Simulation summary

LiFePO4 [Pnma] by BEEF-vdW => unit cell volume 301.3 Å³, number of atoms in the cell 28
At4La4SSe3 [Cm] by HSE06+D3(BJ) => cell volume (24 atoms) 864.9 Å³
Co4PtAl5 intermetallic [P4/mmm] by r2SCAN => unit cell volume 118.7 Å³, number of formula units Z 1, volume per atom 11.87 Å³
BaAu3GaS4 (barium gold gallium sulfide) [C2/c] by r2SCAN => conventional cell volume 955.8 Å³, number of formula units Z 4
La5Bi3Br (lanthanum bismuth bromide) [P6_3/mcm] by PBE => cell volume V (Z = 2) 575.6 Å³, volume per atom 31.98 Å³
YNi intermetallic [P2_1/m] by MACE-MPA-0 (machine-learned potential) => unit cell volume (4 atoms) 81.36 Å³
CaBe2As2 (calcium beryllium arsenide) [P-3m1] by r2SCAN => conventional cell volume 88.30 Å³, number of formula units Z 1
FeCoNi2 intermetallic [Pm] by MACE-MPA-0 (machine-learned potential) (remark: doubtful: it relaxed to a cell whose proportions differ from the given one's by over 8%) => conventional cell volume 134.6 Å³, number of atoms in the cell 12
antifluorite Ca2Si by LDA => unit cell volume 350.7 Å³, number of formula units Z 4
GeSi3Sn4 [Cm] by r2SCAN => unit cell volume 441.5 Å³, number of atoms in the cell 16
TaNb2As (tantalum niobium arsenide) [I-4] by PBEsol => cell volume (Z = 8) 541.7 Å³
SSeZr [P3m1] by vdW-DF2 => unit cell volume 80.10 Å³, number of formula units Z 1